Computed values

Compound  Symmetry  Case  Functional  Remark  Energy gain upon self-trapping [eV]
tetragonal La5Li5Si4N12  P-4b2, no. 117  electron trapped by its own lattice distortion  r2SCAN  no self-trapped carrier was found  0.00
Al2MgO4 spinel  Fd-3m, no. 227  electron trapped by its own lattice distortion  r2SCAN  no self-trapped carrier was found  0.00